BaScPuO6 in P-31c by r2SCAN -> modulus of rigidity (G) 32.0 GPa, tensile modulus 85.0 GPa, Poisson's ratio ν 0.33, mass density 5.80 g/cc, modulus of hydrostatic compression 73.9 GPa, universal elastic anisotropy (A_U) 1.2
tetragonal lithium scandate (LiScO2) in I41/amd, Mg_Sc by r2SCAN with HSE06 band edges (remark: further charges may be stable) -> number of unpaired electrons in the 0 charge state 1, number of unpaired electrons in the -1 charge state 0.00
monoclinic SbNO in Cc, under biaxial strain of +1% in the (001) plane by PBEsol -> average volume per atom 20.4 Å³/atom
beta-Si3N4 in P63/m, interstitial B by r2SCAN with HSE06 band edges (remark: further charges may be stable) -> number of unpaired electrons in the -3 charge state 0.00